r2SCAN with HSE06 band edges predicts that an O monovacancy in Ca1 O8 V2 Zr1 (I-4m2) (8i site at (0.32, 0, 0.06), under the growth conditions most favorable for the defect) (remark: further charges may be stable) has a formation energy (charge +2, Fermi level at VBM) of -3.76 eV, a formation energy (charge +1, Fermi level at VBM) of -0.73 eV and a formation energy (charge 0, Fermi level at VBM) of 2.95 eV.
r2SCAN with HSE06 band edges gives a Zn monovacancy in wurtzite-stannite Ag2ZnSiS4 (at the defect's most favorable μ limit) a formation energy (charge +2, Fermi level at VBM) of 2.07 eV and a formation energy (charge -2, Fermi level at VBM) of 2.75 eV.
r2SCAN with HSE06 band edges predicts that an O self-interstitial in La3 O3 Sb1 (C2/m) (at the defect's most favorable μ limit) (remark: further charges may be stable) has a formation energy (charge 0, Fermi level at VBM) of 0.64 eV, a formation energy (charge -1, Fermi level at VBM) of 0.65 eV and a formation energy (charge -2, Fermi level at VBM) of 0.68 eV.
r2SCAN+rVV10 with HSE06 band edges predicts that a Pd monovacancy in I2 O6 Pd1 (Pbca) (reservoirs: phases into which the host would decompose) has a formation energy (charge +2, Fermi level at VBM) of 2.12 eV, a formation energy (charge 0, Fermi level at VBM) of 2.55 eV and a formation energy (charge -2, Fermi level at VBM) of 4.14 eV.
r2SCAN+rVV10 with HSE06 band edges gives H at an interstitial site in Ge1 Se3 Tl2 (P-1) (at the defect's most favorable μ limit) a formation energy (charge +1, Fermi level at VBM) of 0.56 eV and a formation energy (charge -1, Fermi level at VBM) of 2.22 eV.
r2SCAN with HSE06 band edges predicts that an O self-interstitial in Ruddlesden-Popper Sr2TiO4 (at the defect's most favorable μ limit) has a formation energy (charge +1, Fermi level at VBM) of 0.96 eV, a formation energy (charge 0, Fermi level at VBM) of 1.90 eV, a formation energy (charge -1, Fermi level at VBM) of 4.59 eV and a formation energy (charge -2, Fermi level at VBM) of 6.79 eV.
r2SCAN with HSE06 band edges predicts that an As monovacancy in As3 Ga5 S3 (Pmm2) (Wyckoff 1c, x = 0.5, y = 0, z = 0.26, in the chemical potential limit that most favors the defect) (remark: further charges may be stable) has a formation energy (charge +3, Fermi level at VBM) of 2.60 eV, a formation energy (charge +2, Fermi level at VBM) of 2.60 eV, a formation energy (charge +1, Fermi level at VBM) of 2.10 eV, a formation energy (charge 0, Fermi level at VBM) of 2.95 eV, a formation energy (charge -1, Fermi level at VBM) of 3.42 eV and a formation energy (charge -2, Fermi level at VBM) of 5.12 eV.
r2SCAN with HSE06 band edges predicts that a Se self-interstitial in Sc3 Se6 Y1 (P21/m) (at the defect's most favorable μ limit) (remark: further charges may be stable) has a formation energy (charge +2, Fermi level at VBM) of 1.09 eV, a formation energy (charge +1, Fermi level at VBM) of 1.48 eV, a formation energy (charge 0, Fermi level at VBM) of 1.77 eV, a formation energy (charge -1, Fermi level at VBM) of 2.86 eV and a formation energy (charge -2, Fermi level at VBM) of 3.90 eV.
r2SCAN+rVV10 with HSE06 band edges gives Sn on In's site in LiMg2InSe4 (Pmn21) (in the growth that favours it most) a formation energy (charge +1, Fermi level at VBM) of -1.29 eV, a formation energy (charge 0, Fermi level at VBM) of 0.77 eV and a formation energy (charge -1, Fermi level at VBM) of 3.22 eV.
r2SCAN with HSE06 band edges predicts that Se-site N in Al2 Se3 (Cc) (4a (0.36, 0.41, 0.12), allowed μi giving the lowest defect ΔHf) (remark: further charges may be stable) has a formation energy (charge 0, Fermi level at VBM) of 1.61 eV and a formation energy (charge -1, Fermi level at VBM) of 2.26 eV.
r2SCAN with HSE06 band edges predicts that interstitial O in K2Ca6Si4O15 (P2/c) (in the growth that favours it most) has a formation energy (charge +2, Fermi level at VBM) of 0.96 eV, a formation energy (charge +1, Fermi level at VBM) of 1.63 eV, a formation energy (charge 0, Fermi level at VBM) of 2.61 eV, a formation energy (charge -1, Fermi level at VBM) of 5.51 eV and a formation energy (charge -2, Fermi level at VBM) of 8.01 eV.
r2SCAN with HSE06 band edges gives antisite Li on the Zn sublattice in Li3 O6 Sb1 Zn2 (C2/m) (at the defect's most favorable μ limit) (remark: further charges may be stable) a formation energy (charge +1, Fermi level at VBM) of 1.38 eV, a formation energy (charge 0, Fermi level at VBM) of 0.86 eV and a formation energy (charge -1, Fermi level at VBM) of 1.90 eV.
r2SCAN with HSE06 band edges gives In on Cd's site in MgCd2S3 (Imm2) (in the growth that favours it most) (remark: further charges may be stable) a formation energy (charge +1, Fermi level at VBM) of -1.88 eV and a formation energy (charge -1, Fermi level at VBM) of 4.15 eV.
r2SCAN with HSE06 band edges predicts that antisite Sr on the Rh sublattice in O6 Rh1 Sb1 Sr2 (P21/c) (at the defect's most favorable μ limit) (remark: further charges may be stable) has a formation energy (charge 0, Fermi level at VBM) of 2.16 eV and a formation energy (charge -1, Fermi level at VBM) of 2.52 eV.
r2SCAN with HSE06 band edges gives Y-site Cr in trigonal Y2O2S (at the defect's most favorable μ limit) a formation energy (charge -3, Fermi level at VBM) of 12.72 eV.
r2SCAN with HSE06 band edges predicts that a Mg monovacancy in Ga4 Mg1 O7 (C2/c) (at the defect's most favorable μ limit) (remark: further charges may be stable) has a formation energy (charge +4, Fermi level at VBM) of 3.77 eV, a formation energy (charge +3, Fermi level at VBM) of 3.09 eV, a formation energy (charge +2, Fermi level at VBM) of 2.89 eV, a formation energy (charge +1, Fermi level at VBM) of 4.18 eV, a formation energy (charge 0, Fermi level at VBM) of 5.48 eV and a formation energy (charge -1, Fermi level at VBM) of 6.93 eV.